We ran r2SCAN+rVV10 on the strontium silver lead chloride SrAgPb<sub>2</sub>Cl<sub>8</sub> in P2/m and found that its Ag 4d contribution to N(E<sub>F</sub>) in states per eV per Ag atom is 0.72, its Sr 4d contribution to N(E<sub>F</sub>) in states per eV per Sr atom is 0.012, its Pb 6s contribution to N(E<sub>F</sub>) in states per eV per Pb atom is 0.14, its Pb 6p contribution to N(E<sub>F</sub>) in states per eV per Pb atom is 0.028 and its Cl 3p contribution to N(E<sub>F</sub>) in states per eV per Cl atom is 0.22.
When the rubidium thallium uranium telluride Rb<sub>2</sub>TlUTe<sub>4</sub> in P2/m is calculated with r2SCAN+rVV10, the Tl 6s contribution to N(E<sub>F</sub>) in states per eV per Tl atom is 0.68, the Tl 6p contribution to N(E<sub>F</sub>) in states per eV per Tl atom is 0.019, the U 6d contribution to N(E<sub>F</sub>) in states per eV per U atom is 0.27, the U 5f contribution to N(E<sub>F</sub>) in states per eV per U atom is 0.83, the Te 5s contribution to N(E<sub>F</sub>) in states per eV per Te atom is 0.005 and the Te 5p contribution to N(E<sub>F</sub>) in states per eV per Te atom is 0.44.
We ran r2SCAN on YRuIn2 in Cmcm and found that its Y 4d contribution to N(E<sub>F</sub>) in states per eV per Y atom is 0.35, its Ru 4d contribution to N(E<sub>F</sub>) in states per eV per Ru atom is 0.66, its In 5s contribution to N(E<sub>F</sub>) in states per eV per In atom is 0.046 and its In 5p contribution to N(E<sub>F</sub>) in states per eV per In atom is 0.28.
When As2 C2 Cr1 Ti3 in P3m1 is calculated with r2SCAN, the Ti 3d contribution to N(E<sub>F</sub>) in states per eV per Ti atom is 0.65, the Cr 3d contribution to N(E<sub>F</sub>) in states per eV per Cr atom is 0.62, the C 2p contribution to N(E<sub>F</sub>) in states per eV per C atom is 0.088, the As 4s contribution to N(E<sub>F</sub>) in states per eV per As atom is 0.012 and the As 4p contribution to N(E<sub>F</sub>) in states per eV per As atom is 0.23.
When Yb2CdSb2 in Cmc21 is calculated with r2SCAN+rVV10, the Yb 5d contribution to N(E<sub>F</sub>) in states per eV per Yb atom is 0.045, the Yb 4f contribution to N(E<sub>F</sub>) in states per eV per Yb atom is 0.53, the Cd 4d contribution to N(E<sub>F</sub>) in states per eV per Cd atom is 0.001, the Sb 5s contribution to N(E<sub>F</sub>) in states per eV per Sb atom is 0.001 and the Sb 5p contribution to N(E<sub>F</sub>) in states per eV per Sb atom is 0.035.
We ran r2SCAN on ZrTiFe4 in F-43m and found that its Zr 4d contribution to N(E<sub>F</sub>) in states per eV per Zr atom is 0.57, its Ti 3d contribution to N(E<sub>F</sub>) in states per eV per Ti atom is 0.77 and its Fe 3d contribution to N(E<sub>F</sub>) in states per eV per Fe atom is 0.44.
When VPd4Cu in Pmmm is calculated with r2SCAN, the V 3d contribution to N(E<sub>F</sub>) in states per eV per V atom is 1.34, the Pd 4d contribution to N(E<sub>F</sub>) in states per eV per Pd atom is 0.33 and the Cu 3d contribution to N(E<sub>F</sub>) in states per eV per Cu atom is 0.19.
We ran r2SCAN+rVV10 on In4GaBi3 in C2/m and found that its In 5s contribution to N(E<sub>F</sub>) in states per eV per In atom is 0.092, its In 5p contribution to N(E<sub>F</sub>) in states per eV per In atom is 0.31, its Ga 4s contribution to N(E<sub>F</sub>) in states per eV per Ga atom is 0.11, its Ga 4p contribution to N(E<sub>F</sub>) in states per eV per Ga atom is 0.26, its Bi 6s contribution to N(E<sub>F</sub>) in states per eV per Bi atom is 0.042 and its Bi 6p contribution to N(E<sub>F</sub>) in states per eV per Bi atom is 0.43.